{"compound": "In3GaAl2As6", "space_group": "Cm", "method": "HSE06 hybrid DFT", "unit cell volume (24 atoms) [Å³]": 610.6}
{"compound": "TaNb2W4Cu", "space_group": "R-3m", "method": "r2SCAN meta-GGA", "unit cell volume (hexagonal axes, Z = 3) [Å³]": 388.3}
{"compound": "MgZnO2", "space_group": "P4/mmm, tetragonal", "method": "GGA-PBE", "unit cell volume [Å³]": 39.62, "number of formula units Z": 1, "volume per atom [Å³]": 9.904}
{"compound": "MgHgZn2Te4", "space_group": "Cm", "method": "PET-OMat-S (machine-learned potential)", "unit cell volume [Å³]": 520.4, "number of atoms in the cell": 16}
{"compound": "α-quartz SiO2", "space_group": "P3221", "method": "r2SCAN meta-GGA", "unit cell volume (9 atoms) [Å³]": 113.3}
{"compound": "Ir2RhTe3S6", "space_group": "C2/m, monoclinic", "method": "PET-OMAD-S (machine-learned potential)", "unit cell volume (24 atoms) [Å³]": 502.6}
{"compound": "Zr3W2", "space_group": "Fmmm", "method": "r2SCAN meta-GGA", "unit cell volume (Z = 4) [Å³]": 396.0}
{"compound": "TlRhTe2", "space_group": "R-3m", "method": "r2SCAN+rVV10", "unit cell volume (hexagonal axes, Z = 3) [Å³]": 315.4}
{"compound": "BiZnO2Cl", "space_group": "P21/m, monoclinic", "method": "r2SCAN+D4", "unit cell volume (10 atoms) [Å³]": 172.9, "volume per atom [Å³]": 17.29}
{"compound": "Fe3Ni12Ge", "space_group": "P4/mmm, tetragonal", "method": "r2SCAN meta-GGA", "unit cell volume [Å³]": 174.6, "number of atoms in the cell": 16}
{"compound": "Cu2IrO5", "space_group": "C2/c", "method": "r2SCAN meta-GGA", "unit cell volume [Å³]": 327.7, "number of formula units Z": 4, "volume per atom [Å³]": 10.24}
{"compound": "RbTiO(NO3)3", "space_group": "P21, monoclinic", "method": "r2SCAN+rVV10", "unit cell volume [Å³]": 428.7, "number of formula units Z": 2, "volume per atom [Å³]": 14.29}